Calculations on p-type conduction in K2Se2O7 (space group #15) with HSE06 with spin–orbit coupling (remark: The holes are so heavy that they may hop rather than move in bands, which the calculation assumes) yield a Seebeck coefficient at 600 K (doping 1e+18 per cm³) of 842 μV/K, a Seebeck coefficient at 600 K (doping 1e+19 per cm³) of 643 μV/K, a Seebeck coefficient at 600 K (doping 1e+20 per cm³) of 445 μV/K and a Seebeck coefficient at 600 K (doping 1e+21 per cm³) of 247 μV/K. Calculations on p-type conduction in double perovskite barium lutetium tantalate with r2SCAN with spin–orbit coupling yield a Seebeck coefficient at 600 K (doping 1e+18 per cm³) of 797 μV/K, a Seebeck coefficient at 600 K (doping 1e+19 per cm³) of 599 μV/K, a Seebeck coefficient at 600 K (doping 1e+20 per cm³) of 402 μV/K and a Seebeck coefficient at 600 K (doping 1e+21 per cm³) of 211 μV/K. With HSE06 with spin–orbit coupling, we obtain for p-type conduction in yttrium iodide (space group #148) a Seebeck coefficient at 600 K (doping 1e+18 per cm³) of 620 μV/K, a Seebeck coefficient at 600 K (doping 1e+19 per cm³) of 423 μV/K, a Seebeck coefficient at 600 K (doping 1e+20 per cm³) of 238 μV/K and a Seebeck coefficient at 600 K (doping 1e+21 per cm³) of 87 μV/K. Calculations on p-type conduction in cesium mercury selenide (Cs2HgSe2) (space group #55) with r2SCAN with spin–orbit coupling yield a Seebeck coefficient at 600 K (doping 1e+18 per cm³) of 755 μV/K, a Seebeck coefficient at 600 K (doping 1e+19 per cm³) of 556 μV/K, a Seebeck coefficient at 600 K (doping 1e+20 per cm³) of 359 μV/K and a Seebeck coefficient at 600 K (doping 1e+21 per cm³) of 168 μV/K. Calculations on CB electrons in barium hafnium sulfide (Ba2HfS4) (space group #139) with r2SCAN with spin–orbit coupling yield a Seebeck coefficient at 600 K (doping 1e+18 per cm³) of -510 μV/K, a Seebeck coefficient at 600 K (doping 1e+19 per cm³) of -312 μV/K and a Seebeck coefficient at 600 K (doping 1e+20 per cm³) of -119 μV/K. With r2SCAN with spin–orbit coupling, we obtain for CB electrons in strontium magnesium phosphide (SrMg2P2) (space group #164) a Seebeck coefficient at 600 K (doping 1e+18 per cm³) of -621 μV/K, a Seebeck coefficient at 600 K (doping 1e+19 per cm³) of -423 μV/K, a Seebeck coefficient at 600 K (doping 1e+20 per cm³) of -230 μV/K and a Seebeck coefficient at 600 K (doping 1e+21 per cm³) of -73 μV/K. With r2SCAN with spin–orbit coupling, we obtain for holes in CaPt3O6 (space group Cmmm) (remark: The undoped crystal's own electrons and holes change the coefficient by 10 μV/K or more up to 10¹⁸ per cm³ at 300 K, up to 10²⁰ at 600 K and up to 10²⁰ at 900 K, and the second set's often at heavier doping and lower temperature too. Those values hang on the gap, and on giving electrons and holes the same relaxation time. r2SCAN usually makes a gap too narrow. HSE06 gives these bands a gap of 1.02 eV) a Seebeck coefficient at 600 K (doping 1e+18 per cm³) of 211 μV/K, a Seebeck coefficient at 600 K (doping 1e+19 per cm³) of 235 μV/K, a Seebeck coefficient at 600 K (doping 1e+20 per cm³) of 284 μV/K and a Seebeck coefficient at 600 K (doping 1e+21 per cm³) of 106 μV/K. With HSE06 with spin–orbit coupling, we obtain for holes in grumiplucite (Bi2HgS4) (space group C2/m) a Seebeck coefficient at 600 K (doping 1e+18 per cm³) of 608 μV/K, a Seebeck coefficient at 600 K (doping 1e+19 per cm³) of 413 μV/K, a Seebeck coefficient at 600 K (doping 1e+20 per cm³) of 240 μV/K and a Seebeck coefficient at 600 K (doping 1e+21 per cm³) of 136 μV/K. With r2SCAN with spin–orbit coupling, we obtain for p-type conduction in As5Te7I (space group #8) (remark: The undoped crystal's own electrons and holes change the coefficient by 10 μV/K or more up to 10¹⁹ per cm³ at 600 K and up to 10²⁰ at 900 K, and the second set's often at heavier doping and lower temperature too. Those values, of which some even have their sign reversed, hang on the gap, and on giving electrons and holes the same relaxation time. r2SCAN usually makes a gap too narrow. HSE06 gives these bands a gap of 0.57 eV) a Seebeck coefficient at 600 K (doping 1e+18 per cm³) of -157 μV/K, a Seebeck coefficient at 600 K (doping 1e+19 per cm³) of 250 μV/K, a Seebeck coefficient at 600 K (doping 1e+20 per cm³) of 237 μV/K and a Seebeck coefficient at 600 K (doping 1e+21 per cm³) of 65 μV/K. With HSE06 with spin–orbit coupling, we obtain for CB electrons in zirconium pyrophosphate (space group #58) a Seebeck coefficient at 600 K (doping 1e+18 per cm³) of -585 μV/K, a Seebeck coefficient at 600 K (doping 1e+19 per cm³) of -388 μV/K, a Seebeck coefficient at 600 K (doping 1e+20 per cm³) of -206 μV/K and a Seebeck coefficient at 600 K (doping 1e+21 per cm³) of -107 μV/K. Calculations on CB electrons in AgSb(PO4)2 (space group #147) with r2SCAN with spin–orbit coupling yield a Seebeck coefficient at 600 K (doping 1e+18 per cm³) of -506 μV/K, a Seebeck coefficient at 600 K (doping 1e+19 per cm³) of -310 μV/K and a Seebeck coefficient at 600 K (doping 1e+20 per cm³) of -134 μV/K. With r2SCAN with spin–orbit coupling, we obtain for holes in ZrTe3 (space group P21/m) (remark: The undoped crystal's own electrons and holes change the coefficient by 10 μV/K or more up to 10²¹ per cm³ at 300 K, up to 10²¹ at 600 K and up to 10²¹ at 900 K, and the second set's often at heavier doping and lower temperature too. Those values, of which some even have their sign reversed, hang on the overlap, and on giving electrons and holes the same relaxation time. r2SCAN can close a real gap. HSE06 gives these bands no gap) a Seebeck coefficient at 600 K (doping 1e+18 per cm³) of -35 μV/K, a Seebeck coefficient at 600 K (doping 1e+19 per cm³) of -36 μV/K, a Seebeck coefficient at 600 K (doping 1e+20 per cm³) of -37 μV/K and a Seebeck coefficient at 600 K (doping 1e+21 per cm³) of -50 μV/K. Calculations on CB electrons in Ba2ZnTeO6 (space group #225) with r2SCAN with spin–orbit coupling yield a Seebeck coefficient at 600 K (doping 1e+18 per cm³) of -401 μV/K, a Seebeck coefficient at 600 K (doping 1e+19 per cm³) of -211 μV/K and a Seebeck coefficient at 600 K (doping 1e+20 per cm³) of -70 μV/K. With HSE06 with spin–orbit coupling, we obtain for p-type conduction in ThGeS (space group #139) a Seebeck coefficient at 600 K (doping 1e+18 per cm³) of 55 μV/K, a Seebeck coefficient at 600 K (doping 1e+19 per cm³) of 54 μV/K and a Seebeck coefficient at 600 K (doping 1e+20 per cm³) of 50 μV/K. With HSE06 with spin–orbit coupling, we obtain for p-type conduction in Ba2ZrGeO6 (space group #225) a Seebeck coefficient at 600 K (doping 1e+18 per cm³) of 812 μV/K, a Seebeck coefficient at 600 K (doping 1e+19 per cm³) of 614 μV/K, a Seebeck coefficient at 600 K (doping 1e+20 per cm³) of 416 μV/K and a Seebeck coefficient at 600 K (doping 1e+21 per cm³) of 220 μV/K. With HSE06 with spin–orbit coupling, we obtain for CB electrons in Ga4GeSb2Se (space group #121) a Seebeck coefficient at 600 K (doping 1e+18 per cm³) of -409 μV/K, a Seebeck coefficient at 600 K (doping 1e+19 per cm³) of -226 μV/K and a Seebeck coefficient at 600 K (doping 1e+20 per cm³) of -89 μV/K.